At the r2SCAN+U level, Ni5O6 in C2/m, #12 shows a computed smallest valence-to-conduction band separation at the same k-point of 0.67 eV.